{"compound": "Ba5Mo2Tc2O15", "space_group": "P-3m1, No. 164", "method": "r2SCAN+U", "largest atom-resolved magnetic moment [Bohr magnetons]": 1.51, "saturation magnetic polarisation Js [T]": 0.00, "energy of the lowest non-ferromagnetic order relative to the ferromagnetic state [meV per magnetic atom]": -233.7}
{"compound": "Zn3HgS4", "space_group": "P-43m, No. 215", "method": "Stillinger-Weber (force field)", "cell volume per atom [Å³/atom]": 21.2}